| compound | space group | case | theory | remark | result |
|---|---|---|---|---|---|
| Co3 Fe1 Ga2 | No. 123 | - | HSE12s | doubtful: the cells may be in different spin or electronic states, so their differences needn't come from the stated change | density of electronic states g(E) within roughly 0.2 eV on either side of the Fermi level 0.254 states/eV per atom; spin polarization near the Fermi level -22.29 % |
| Ag1 Au1 Pd3 | No. 12 | - | r²SCAN | - | theoretical band gap including spin-orbit coupling 0.00 eV |
| Ag1 Al2 Cu3(11-20) slab | No. 156 | d_slab = 6.9 Å | PBEsol | doubtful | density of electronic states g(E) within roughly 0.2 eV on either side of the Fermi level 0.334 states/eV per atom |
| C14H10CuN6O4 | No. 9 | - | r²SCAN+rVV10 shifted to the HSE06 gap | - | static index of refraction (electronic only) 1.67; ion-clamped dielectric constant 2.80; refractive index at a wavelength of 589 nm 1.70; Δn(λ → ∞) 0.103; Δn at 589 nm 0.109; Abbe no. 34 |
| Zr2MoAu | Fm-3m | +3% biaxial strain in the (001) plane, other dimensions held | r²SCAN | - | frequency of the lowest Γ-point optical mode (negative values denote imaginary frequencies) 105.7 cm⁻¹ |
| Fe2CoPdNi4 | P4/mmm | 1 + 1 superlattice | WC | - | magnetization M 1.27 μ_B/atom |
| SrCaZn2 | Pmc21 | - | r²SCAN | - | mean Bader effective charge QB of Sr 1.26 e; mean Bader effective charge QB of Ca 1.30 e; mean Bader effective charge QB of Zn -1.28 e |
| Ca1 Ir2 O6 | No. 162 | - | r²SCAN | - | F_vib(50 K) 69 meV atom⁻¹; F_vib(100 K) 67 meV atom⁻¹; F_vib(200 K) 58 meV atom⁻¹; F_vib(298 K) 42 meV atom⁻¹; F_vib(600 K) -42 meV atom⁻¹; F_vib(1000 K) -209 meV atom⁻¹ |
| B-tantalum pentoxide | - | Ru interstitial | DD-RSH-CAM | further charges may be stable | no-phonon line energy for hole trapping by the defect in charge state +2 2.89 eV; relaxation energy E_rel (hole capture, initial charge +2) 1.07 eV; average phonon energy for hole capture in charge state +2 64 meV; lower limit on the Huang–Rhys factor for hole capture by a center of charge +2 16.7; classical nonradiative hole-trapping barrier (defect charge +2 before capture) 0.78 eV; emission peak energy for radiative hole capture in charge state +2 1.82 eV |
| C1 Hf1 Ti2 | No. 65 | - | r²SCAN | - | 44 component of the elastic stiffness tensor in Voigt notation 41.7 GPa; 55 component of the elastic stiffness tensor in Voigt notation 68.6 GPa; 66 component of the elastic stiffness tensor in Voigt notation 85.7 GPa |
| PbSe | Cm | - | r²SCAN+rVV10 | - | dNN(Pb–Se) 2.81 Å |
| Hg4 Te5 Zn1 | No. 160 | - | r²SCAN+rVV10 | - | zz component of the Zn electric-field-gradient tensor in its principal axis system -0.74 ×10²¹ V/m²; ηQ(Zn) 0.00; magnitude of the Zn quadrupole coupling constant 2.18 MHz; highest-frequency Zn NQR line 0.653 MHz |